Simulation summary

C₆H₈MnN₁₀O₂ (space group Aea2, orthorhombic) / r2SCAN+rVV10 / max. phonon frequency 3346 cm-1 / highest LO phonon frequency at Γ 3346 cm-1 / average phonon frequency ⟨ω⟩ 1004 cm-1 / Debye temperature from the mean phonon frequency 1926 K / largest gap in the phonon spectrum 1342 cm-1 / phonon zero-point energy E_ZP 186.7 meV/atom
Dy₂ZnS₂O₁₄Te₂ (space group P1̄, triclinic) / DFT (r2SCAN) / max. phonon frequency 1229 cm-1 / highest LO phonon frequency at Γ 1229 cm-1 / average phonon frequency ⟨ω⟩ 423 cm-1 / Debye temperature from the mean phonon frequency 811 K / largest gap in the phonon spectrum 202 cm-1 / phonon zero-point energy E_ZP 78.7 meV/atom